| crystal | symmetry | functional | magnetic moment [μB/formula unit] |
|---|---|---|---|
| Cu3Ga | P6_3/mmc | DFT (r2SCAN) | 0.00 |